Simulation summary

[RPA@r²SCAN] orthorhombic CaZn2O3 [Immm]: energy of formation = -2.12 eV/atom
[HSE06 hybrid DFT] orthorhombic barium thiosilicate (Ba2SiS4) [Ama2] (remark: doubtful: it includes the strain energy of another functional's geometry): energy of formation = -1.74 eV/atom
[PET-OMat-S (machine-learned potential)] tetragonal Be8CoIrAl2 [P-4m2], superlattice, 2/2 stacking: energy of formation = -0.46 eV/atom
[DFT (PBEsol)] tetragonal ZrPdIn2 [P4/mmm]: energy of formation = -0.49 eV/atom
[TM] rhombohedral In2Ga2BSb5 [R3m] (remark: doubtful: it includes the strain energy of another functional's geometry): energy of formation = 0.19 eV/atom
[r2SCAN meta-GGA] monoclinic ZnBe2Si3N6 [Pm]: energy of formation = -1.18 eV/atom
[r²SCAN+rVV10] tetragonal BaCuTeF [P4/nmm]: energy of formation = -2.16 eV/atom
[r2SCAN meta-GGA] hexagonal WSi [P-6m2]: energy of formation = -0.04 eV/atom
[DFT (PBEsol)] CsScO2 [P63/mmc]: energy of formation = -2.66 eV/atom
[MACE-MPA-0 (machine-learned potential)] tetragonal Ba2ZrNbO6 [P4/mmm], superlattice, 1/1 stacking: energy of formation = -3.13 eV/atom
[PET-OMat-S (machine-learned potential)] trigonal In2Ga4N3Sb3 [P3m1]: energy of formation = 0.13 eV/atom
[r2SCAN meta-GGA] monoclinic Rb3Sm2YO6 [C2/m]: energy of formation = -2.89 eV/atom
[r2SCAN meta-GGA] tetragonal Ba3SnRuO7 [I4mm]: energy of formation = -2.36 eV/atom
[r2SCAN meta-GGA] La4IrPt3 [Pmm2]: energy of formation = -1.15 eV/atom
[BEEF-vdW] cubic TaCo3S4 [P-43m] (remark: not the ground state): energy of formation = -0.48 eV/atom
[r²SCAN+rVV10] triclinic KAlS4 [P-1]: energy of formation = -0.94 eV/atom
[r2SCAN meta-GGA] orthorhombic NaAlSiS4 [Cmcm]: energy of formation = -1.12 eV/atom
[r²SCAN+rVV10] monoclinic SbAsO4 [P21/m]: energy of formation = -1.41 eV/atom
[RPA@r²SCAN] LiHTe [P21/m] (remark: doubtful: it includes the strain energy of another functional's geometry): energy of formation = -0.41 eV/atom
[r2SCAN meta-GGA] orthorhombic BaAg2Au3 [Cmcm]: energy of formation = -0.41 eV/atom
[r²SCAN+U+rVV10] triclinic AgPbMn2Cl8 [P-1]: energy of formation = -1.24 eV/atom
[DFT (PBEsol)] hexagonal Cu3Sn [P63/mmc]: energy of formation = -0.02 eV/atom; vs experimental value: Cu3Sn (orthorhombic Cu3Ti type, Pmmn): formation enthalpy -32.8 kJ/mol, or -0.085 eV/atom
[PET-OMat-S (machine-learned potential)] rhombohedral MgCd6S7 [R3m]: energy of formation = -0.76 eV/atom
[r²SCAN+rVV10] trigonal LuAg3Br6 [P321]: energy of formation = -1.06 eV/atom
[r2SCAN meta-GGA] tetragonal potassium oxide (K2O) [P4/nmm]: energy of formation = -1.10 eV/atom; vs experimental value: K2O (Fm-3m): formation enthalpy -361 kJ/mol (298 K)
[r2SCAN meta-GGA] rhombohedral BaAgAu2 [R-3m]: energy of formation = -0.55 eV/atom
[r²SCAN+U] orthorhombic Ba4FeTaO8 [Cmmm]: energy of formation = -2.99 eV/atom
[RPA@r²SCAN] cubic Pd4MgAl3 [Im-3m]: energy of formation = -0.87 eV/atom
[revTPSS] monoclinic Na2In2GeSe6 [Cc]: energy of formation = -0.72 eV/atom
[r²SCAN+U] K3UI2Cl6 [C2/m]: energy of formation = -1.86 eV/atom
[DFT-LDA] rhombohedral ScGeSe3 [R-3]: energy of formation = -0.99 eV/atom
[r2SCAN meta-GGA] monoclinic NaTl2YF6 [C2/m]: energy of formation = -3.12 eV/atom